Simulation summary

r2SCAN+rVV10 predicts that KNaCu2Te2 (space group P-3m1) has a volume of the conventional unit cell of 152.8 Å³ and a number of formula units Z of 1. r2SCAN+rVV10 predicts that Al2S3 (space group R-3c) has a volume of the conventional unit cell (hexagonal axes) of 513.8 Å³ and a number of formula units Z of 6.